Computed values

- Mg3Ge2O5(OH)4 (P31m): r2SCAN with spin–orbit coupling valence spin splitting 0.00 meV, conduction spin splitting 0.00 meV
- As2 S1 Te2 (R-3m): r2SCAN with spin–orbit coupling valence spin splitting 0.00 meV, valence spin splitting coefficient α 0.00 eV Å, conduction spin splitting 0.00 meV, conduction spin splitting coefficient α 0.00 eV Å
- Ba2MgAs2 (barium magnesium arsenide) (Ibam): r2SCAN with spin–orbit coupling valence spin splitting 0.00 meV, valence spin splitting coefficient α 0.00 eV Å, conduction spin splitting 0.00 meV, conduction spin splitting coefficient α 0.00 eV Å
- As1 Cs2 F6 Na1 (Fm-3m): r2SCAN with spin–orbit coupling valence spin splitting 0.00 meV, valence spin splitting coefficient α 0.00 eV Å, conduction spin splitting 0.00 meV, conduction spin splitting coefficient α 0.00 eV Å
- SrPdTe (strontium palladium telluride) (I41md): r2SCAN with spin–orbit coupling valence spin splitting 46 meV, conduction spin splitting 21 meV, conduction spin splitting coefficient α 0.39 eV Å
- Ca1 F6 Ge1 (P312): r2SCAN with spin–orbit coupling valence spin splitting 2 meV, conduction spin splitting 0.00 meV
- WO3 (tungsten oxide) (R-3c): r2SCAN with spin–orbit coupling valence spin splitting 0.00 meV, valence spin splitting coefficient α 0.00 eV Å, conduction spin splitting 0.00 meV, conduction spin splitting coefficient α 0.00 eV Å
- Ag1 As2 Cs1 Si1 (Cmme): r2SCAN with spin–orbit coupling valence spin splitting 0.00 meV, valence spin splitting coefficient α 0.00 eV Å, conduction spin splitting 0.00 meV, conduction spin splitting coefficient α 0.00 eV Å
- K2PtBr4 (P4/mmm): r2SCAN with spin–orbit coupling valence spin splitting 0.00 meV, valence spin splitting coefficient α 0.00 eV Å, conduction spin splitting 0.00 meV, conduction spin splitting coefficient α 0.00 eV Å
- Sr-åkermanite (Sr2MgSi2O7): r2SCAN with spin–orbit coupling valence spin splitting 0.00 meV, conduction spin splitting 0.00 meV
- C2 Mg1 O4 (P21/c): r2SCAN with spin–orbit coupling valence spin splitting 0.00 meV, valence spin splitting coefficient α 0.00 eV Å, conduction spin splitting 0.00 meV, conduction spin splitting coefficient α 0.00 eV Å
- Sr2ScInSe5 (strontium scandium indium selenide) (Cmc21): r2SCAN with spin–orbit coupling valence spin splitting 18 meV, valence spin splitting coefficient α 0.36 eV Å, conduction spin splitting 0.00 meV
- RbLiMg2Cl6 (rubidium lithium magnesium chloride) (C2/c): r2SCAN with spin–orbit coupling valence spin splitting 0.00 meV, valence spin splitting coefficient α 0.00 eV Å, conduction spin splitting 0.00 meV, conduction spin splitting coefficient α 0.00 eV Å
- Y2CdF8 (yttrium cadmium fluoride) (C2/m): r2SCAN with spin–orbit coupling valence spin splitting 0.00 meV, valence spin splitting coefficient α 0.00 eV Å, conduction spin splitting 0.00 meV, conduction spin splitting coefficient α 0.00 eV Å
- K2CaThS4 (potassium calcium thorium sulfide) (P2/m): r2SCAN with spin–orbit coupling valence spin splitting 0.00 meV, valence spin splitting coefficient α 0.00 eV Å, conduction spin splitting 0.00 meV, conduction spin splitting coefficient α 0.00 eV Å
- KNaCrO4 (potassium sodium chromium oxide) (P3m1): r2SCAN with spin–orbit coupling valence spin splitting 0.00 meV, conduction spin splitting 1 meV